DFT results

r2SCAN+U run on Nd2Co(SO4)2(TeO3)2 in P-1 finished: vib. entropy (50 K) = 42 J/(mol K), vib. entropy (100 K) = 132 J/(mol K), vib. entropy (200 K) = 300 J/(mol K), vib. entropy (298 K) = 435 J/(mol K), vib. entropy (600 K) = 731 J/(mol K), vib. entropy (1000 K) = 979 J/(mol K)
r2SCAN meta-GGA run on Hf2RuZn in P4/mmm finished: energy above the convex hull = 34 meV atom⁻¹, cohesion energy = 5.64 eV/atom, DOS(EF) = 0.25 per eV per atom, γ_band = 2.36 mJ/(mol K²), theoretical density = 12.55 g cm⁻³, formation energy with SOC = -0.526 eV/atom
r2SCAN meta-GGA run on TlCuCr4Se8 in F-43m finished: energy above the convex hull = 17 meV atom⁻¹, cohesion energy = 3.57 eV/atom, DOS(EF) = 0.07 per eV per atom, γ_band = 2.1 mJ/(mol K²), theoretical density = 6.03 g cm⁻³, formation energy with SOC = -0.700 eV/atom
PBEsol+DMFT run on LaFeCN in P4/nmm, external pressure of 20 GPa finished: electronic specific heat coefficient = 4.136 mJ/(mol K²)